Simulation summary

At the r2SCAN level, V2AmGdO8 [No. 119] shows a me* along c of 24 m_e.

At the r2SCAN+rVV10 level, NpK2Br4Cl2 [No. 12] shows an electron effective mass along a direction 22° from the reciprocal axis c* of 23 m_e and an electron effective mass along [010] of 44 m_e.

According to r2SCAN+U+rVV10, MnCdBr4 [No. 10] has a me* along c of 0.32 m_e, an electron effective mass along [010] of 0.35 m_e and an a-axis electron effective mass of 0.52 m_e.

At the r2SCAN level, SbO2 [Pnna] shows an a-axis electron effective mass of 0.43 m_e, a me* along c of 1.0 m_e and an electron effective mass along [010] of 2.4 m_e.

At the r2SCAN level, K2BaTa2O7 [I4/mmm] shows an in-plane electron effective mass m*ab of 0.32 m_e.

At the r2SCAN level, CaPtP2O8 [No. 147] shows an in-plane electron effective mass m*ab of 8.7 m_e and a me* along c of 6.5 m_e.

According to r2SCAN, Pd2Sr3O6 [No. 15] has an electron effective mass along a direction 11° from the reciprocal axis c* of 3.8 m_e and a me* (11° from [100]) of 11 m_e.

At the r2SCAN level, KNiRhS3 [P21/m] shows an electron effective mass along [010] of 4.2 m_e, a me* at 13° from [101] of 14 m_e and a me* at 6° from [10−1] of 39 m_e.

At the r2SCAN+rVV10 level, PaGeSe3 [No. 26] shows an a-axis electron effective mass of 1.1 m_e, a me* along c of 12 m_e and an electron effective mass along [010] of 20 m_e.

At the r2SCAN level, Sn4BiAc3O14 [No. 166] shows an in-plane electron effective mass m*ab of 0.53 m_e and a me* along c of 0.37 m_e.

According to r2SCAN, PtAcRbO3 [No. 12] has an electron effective mass along [010] of 0.14 m_e and an a-axis electron effective mass of 2.6 m_e.

At the r2SCAN level, PuBa2RbO6 [No. 14] shows a me* (8° from [100]) of 25 m_e and an electron effective mass along [010] of 32 m_e.

According to r2SCAN, FeLa3SiS7 [No. 173] has an in-plane electron effective mass m*ab of 1.2 m_e and a me* along c of 0.68 m_e.

According to r2SCAN, monazite-type lanthanum orthoarsenate [No. 14] has an effective mass of electrons at an angle of 3° to the normal of the (100) plane of 0.56 m_e, an electron effective mass along [010] of 0.59 m_e and an electron effective mass along a direction 3° from [001] of 0.63 m_e.

According to r2SCAN+U, SrCr3P4O14 [No. 14] has an electron effective mass along a direction 5° from [001] of 13 m_e.

According to r2SCAN+rVV10, CuSmSrTe3 [No. 63] has an a-axis electron effective mass of 0.29 m_e, a me* along c of 0.93 m_e and an electron effective mass along [010] of 0.99 m_e.